{"formula": "LaTaO4", "sg": "P2/c", "xc": "r2SCAN+rVV10", "unit cell volume (12 atoms) [Å³]": 163.9}
{"formula": "ZnInAsTe", "sg": "R3m", "xc": "vdW-DF2", "unit cell volume (hexagonal axes, Z = 3) [Å³]": 389.8, "volume per atom [Å³]": 32.48}
{"formula": "Ag2Ni", "sg": "P-3m1", "xc": "SOGGA11", "conventional cell volume (Z = 1) [Å³]": 48.18}
{"formula": "Cu12AlZnBi2", "sg": "P-6m2", "xc": "SevenNet-l3i5 (machine-learned potential)", "volume of the unit cell (Z = 1) [Å³]": 231.0}
{"formula": "zirconia (ZrO2)", "sg": "Pca21", "xc": "DFT-PBE", "unit-cell volume [Å³]": 139.2, "number of formula units Z": 4}
{"formula": "Zr2SbO3", "sg": "P4/nmm", "xc": "DFT-r2SCAN", "cell volume [Å³]": 167.2, "number of formula units Z": 2}
{"formula": "lithium hydroxide (LiOH)", "sg": "Cc", "xc": "r2SCAN+rVV10", "cell volume (12 atoms) [Å³]": 90.60}
{"formula": "Ba3CaRh2O9", "sg": "C2/c", "xc": "DFT-r2SCAN", "cell volume V [Å³]": 879.0, "number of formula units Z": 4, "volume per atom [Å³]": 14.65}
{"formula": "ordered HfSi0.5Ge1.5N4", "sg": "C2/m", "xc": "DFT-r2SCAN", "unit cell volume [Å³]": 304.4, "number of atoms in the cell": 28}
{"formula": "NiAu7", "sg": "Fm-3m", "xc": "revTPSS", "volume of the unit cell [Å³]": 519.0, "number of atoms in the cell": 32, "volume per atom [Å³]": 16.22}
{"formula": "Na4Pd2TeSe2S", "sg": "Cm", "xc": "vdW-DF3-opt2", "cell volume V [Å³]": 453.6, "number of formula units Z": 2}
{"formula": "Ga4AlN3As2", "sg": "Cm", "xc": "PET-OMAD-S (machine-learned potential)", "unit-cell volume (20 atoms) [Å³]": 298.2}
{"formula": "ordered Ba0.5Ca0.5As6", "sg": "Pm", "xc": "optB88-vdW", "unit-cell volume (14 atoms) [Å³]": 358.4}
{"formula": "Ti3CuC2", "sg": "P63/mmc", "xc": "DFT-r2SCAN", "cell volume [Å³]": 144.1, "number of atoms in the cell": 12}
{"formula": "NdFeGe3", "sg": "I4mm", "xc": "DFT-r2SCAN", "volume of the unit cell (Z = 2) [Å³]": 186.4}
{"formula": "RhPd", "sg": "P-6m2", "xc": "HSE12", "remark": "doubtful: a missing or small moment may come from starting with too little spin, or none", "unit-cell volume (Z = 1) [Å³]": 28.59}
{"formula": "SnGeSe3", "sg": "C2/m", "xc": "rev-vdW-DF2", "unit cell volume (Z = 4) [Å³]": 558.6, "volume per atom [Å³]": 27.93}
{"formula": "WMoGeSi3", "sg": "P4mm", "xc": "DFT (LDA)", "cell volume [Å³]": 80.90, "number of formula units Z": 1}
{"formula": "Sr2IrSiSe6", "sg": "P-1", "xc": "DFT-r2SCAN", "unit cell volume (Z = 4) [Å³]": 1038, "volume per atom [Å³]": 25.95}
{"formula": "Li4Sr3Ge2N6", "sg": "C2/m", "xc": "DFT-r2SCAN", "conventional cell volume (30 atoms) [Å³]": 387.0}
{"formula": "CsPaV2O8", "sg": "P-3m1", "xc": "DFT-r2SCAN", "conventional cell volume (Z = 1) [Å³]": 246.4, "volume per atom [Å³]": 20.53}
{"formula": "HfZrTi2O8", "sg": "C222", "xc": "SevenNet-0+D3(BJ) (machine-learned potential)", "unit cell volume [Å³]": 311.6, "number of formula units Z": 2}
{"formula": "strontium arsenide (Sr3As2)", "sg": "P-3m1", "xc": "PET-OMat-S (machine-learned potential)", "remark": "doubtful: it relaxed to a cell whose proportions differ from the given one's by over 8%", "unit cell volume (Z = 1) [Å³]": 171.4, "volume per atom [Å³]": 34.28}
{"formula": "Ni2Zn3Ge", "sg": "Fd-3m", "xc": "DFT-r2SCAN", "conventional cell volume (96 atoms) [Å³]": 1244}